Computed values

compound, symmetry, theory, result
TiFeRhAl, F4̄3m, r²SCAN, Fröhlich polaron constant α of conduction electrons 0.155; polaron binding energy for electrons 6.6 meV; electron-polaron mass m_pol 0.76 m0; hole Fröhlich coupling constant 0.107; hole-polaron binding energy E_b 4.5 meV; h⁺ polaron eff. mass 0.37 m0
yavapaiite-type BaGe(PO₄)₂, -, r²SCAN, Fröhlich polaron constant α of conduction electrons 3.22; polaron binding energy for electrons 184 meV; electron-polaron mass m_pol 1.3 m0; mean longitudinal optical phonon energy 55 meV
BaAgAuS₂, Cmme, r²SCAN, Fröhlich polaron constant α of conduction electrons 1.93; polaron binding energy for electrons 41 meV; electron-polaron mass m_pol 0.81 m0; hole Fröhlich coupling constant 1.58; hole-polaron binding energy E_b 34 meV; h⁺ polaron eff. mass 0.56 m0
ordered Cs₀.₂₅K₀.₂₅Na₀.₅Li₃SiO₄, I4/m, r²SCAN, Fröhlich polaron constant α of conduction electrons 3.38; polaron binding energy for electrons 198 meV; electron-polaron mass m_pol 1.1 m0; hole Fröhlich coupling constant 9.10; mean longitudinal optical phonon energy 56 meV
Ag4CdGe2S7, Cc, r²SCAN, Fröhlich polaron constant α of conduction electrons 0.525; polaron binding energy for electrons 13 meV; electron-polaron mass m_pol 0.19 m0; hole Fröhlich coupling constant 1.54; hole-polaron binding energy E_b 40 meV; h⁺ polaron eff. mass 1.8 m0
6H-rubidium magnesium hydride, -, r²SCAN, Fröhlich polaron constant α of conduction electrons 1.21; polaron binding energy for electrons 150 meV; electron-polaron mass m_pol 0.51 m0; hole Fröhlich coupling constant 1.91; hole-polaron binding energy E_b 239 meV; h⁺ polaron eff. mass 1.4 m0
CaMg₂P₂, P3̄m1, r²SCAN, Fröhlich polaron constant α of conduction electrons 0.947; polaron binding energy for electrons 41 meV; electron-polaron mass m_pol 0.54 m0; hole Fröhlich coupling constant 0.882; hole-polaron binding energy E_b 38 meV; h⁺ polaron eff. mass 0.52 m0
LaZr₂F₁₁, Ibam, r²SCAN, Fröhlich polaron constant α of conduction electrons 10.2; hole Fröhlich coupling constant 13.9; mean longitudinal optical phonon energy 57 meV
rubidium tetraperoxotantalate, I4̄2m, r²SCAN, Fröhlich polaron constant α of conduction electrons 7.53; hole Fröhlich coupling constant 15.8; mean longitudinal optical phonon energy 24 meV
ZnCl2, I-42d, r2SCAN+rVV10 and r2SCAN, Fröhlich polaron constant α of conduction electrons 2.16; polaron binding energy for electrons 59 meV; electron-polaron mass m_pol 0.65 m0; hole Fröhlich coupling constant 4.24; hole-polaron binding energy E_b 120 meV
Er₂SiO₄S, Cmce, r²SCAN, Fröhlich polaron constant α of conduction electrons 3.89; polaron binding energy for electrons 221 meV; electron-polaron mass m_pol 5.1 m0; hole Fröhlich coupling constant 3.05; hole-polaron binding energy E_b 171 meV; mean longitudinal optical phonon energy 54 meV
ordered AgGa₀.₅Al₀.₅O₂, P3̄m1, r²SCAN, Fröhlich polaron constant α of conduction electrons 0.865; polaron binding energy for electrons 57 meV; electron-polaron mass m_pol 0.49 m0; mean longitudinal optical phonon energy 66 meV